[DFT (PBEsol)] Au2La (Imma): volume of the conventional unit cell (Z = 4) = 275.4 Å³